DFT results

At the DFT-r2SCAN level, monoclinic Cr2Na2Se6Sn in C2/m, #12 shows a distance to the next valence band of its spin of 0.00 eV. According to DFT-r2SCAN, FrRu(SO4)2 in C2/m has a distance to the next valence band of its spin of 0.30 eV. At the DFT-r2SCAN level, K2PuHfO6 in Fm-3m shows a distance to the next valence band of its spin of 1.01 eV. According to DFT-r2SCAN, orthorhombic Ba2NpO5Rb in Immm, #71 has a distance to the next valence band of its spin of 0.29 eV.